DFT results

CoRuTaTi (space group Pmmm, no. 47) by PET-OMat-S (machine-learned potential) -> energy of formation -0.39 eV/atom
BaGaO₄B (space group P3, no. 143) by PBE0 -> energy of formation -2.52 eV/atom
NaAlSnS4 (space group I-4) by DFT (r2SCAN) -> energy of formation -0.99 eV/atom
Os₂ReU₂ (space group Cmcm, no. 63), non-spin-polarized by DFT (r2SCAN) -> energy of formation -0.08 eV/atom
In3AlO6 (space group Cm) by DFT-PBE (remark: doubtful: it includes the strain energy of another functional's geometry) -> energy of formation -1.73 eV/atom
Mn₂MgS₃ (space group P6₃/mcm, no. 193) by DFT (r2SCAN) -> energy of formation -1.26 eV/atom
CsBrF₂ (space group I4/mcm, no. 140) by r²SCAN+rVV10 -> energy of formation -1.91 eV/atom
Bi₃Ba₄KO (space group I4/mcm, no. 140) by hybrid DFT (HSE06) -> energy of formation -1.39 eV/atom
γ′-Ni3Al (space group Pm-3m), no spin by DFT-PBE -> energy of formation -0.43 eV/atom; vs measured: Ni3Al (cubic, Pm-3m): formation enthalpy = -0.3967 eV/atom (298 K)
RuTiSi (space group Pnma, no. 62) by PET-OMAD-S (machine-learned potential) -> energy of formation -0.85 eV/atom
AsAlNSb (space group R3m, no. 160) by DFT-PBE -> energy of formation 0.37 eV/atom
SnNaK (space group P6₃/mmc, no. 194) by r²SCAN+rVV10 -> energy of formation -0.12 eV/atom
TiNbZn (space group Cm) by DFT (r2SCAN) -> energy of formation -0.08 eV/atom
CdLi₂GeS₄ (space group I-4, no. 82) by vdW-DF3-opt2 -> energy of formation -0.90 eV/atom
PtUGe (space group I4₁md, no. 109) by DFT (r2SCAN) -> energy of formation -0.81 eV/atom
ZnCuZrSc (space group P4/nmm, no. 129) by DFT-PBEsol -> energy of formation -0.23 eV/atom